Computed values

According to the study of a defect in DD-RSH-CAM (with r2SCAN's lattice and size correction), a H interstitial defect in SrGa$_2$As$_2$ in P2/m has an E$_C$ − E$_D$ (DD-RSH-CAM) of 0.54 eV, a DD-RSH-CAM acceptor transition level of the defect relative to the valence band maximum of 0.36 eV and a min(E$_T$ − E$_V$, E$_C$ − E$_T$) for the deepest defect level in DD-RSH-CAM of 0.36 eV.